Compound & Symmetry & System & Functional & Remark & Substitution energy [eV] \\
\hline
Ca5Ir3O12 & P-62m, #189 & hafnium-on-iridium substitution (Hf(Ir)), 1 in 6 & TM & doubtful: it includes the strain energy of another functional's geometry & -7.51 \\